CdSnP2 (Pmn21) by PBEsol (remark: doubtful: it relaxed to a cell whose proportions differ from the given one's by over 8%) -> volume of the conventional unit cell 202.5 Å³, number of atoms in the cell 8
CuO$_3$Pd$_2$ (Cmme) by r2SCAN+U -> unit cell volume 572.6 Å³, number of formula units Z 8, volume per atom 11.93 Å³
Rb3AgPb2F9 (P-3m1) by r2SCAN -> volume of the conventional unit cell (Z = 1) 299.4 Å³
ZnRh2SiS6 (C2/m) by r2SCAN+rVV10 -> volume of the conventional unit cell (80 atoms) 1411 Å³
AgAl$_2$CuSe$_4$ (I$\bar{4}$2m) by PBEsol -> unit-cell volume 362.4 Å³, number of atoms in the cell 16
Na3AgAu2F6 (C2/m) by PET-MAD-S 1.6 (machine-learned potential) -> unit-cell volume (24 atoms) 361.2 Å³, volume per atom 15.05 Å³
SnIn2Se4 (I-4m2) by PET-OMat-S (machine-learned potential) -> cell volume V 384.7 Å³, number of formula units Z 2
Fe$_2$GaTi$_3$ (P4/mmm) by r2SCAN -> cell volume (Z = 1) 81.84 Å³
AgNiS$_2$ (P6$_3$/mmc) by rMS-RPBEl -> volume of the conventional unit cell (8 atoms) 141.6 Å³, volume per atom 17.70 Å³
orthorhombic perovskite LaO$_3$Y by r2SCAN -> volume of the conventional unit cell (20 atoms) 305.4 Å³
AsGa$_5$P$_2$Sb$_2$ (Pm) by PET-MAD-S 1.6 (machine-learned potential) -> cell volume (20 atoms) 480.2 Å³
AlInPd$_2$ (P2$_1$) by LDA -> unit cell volume 247.8 Å³, number of atoms in the cell 16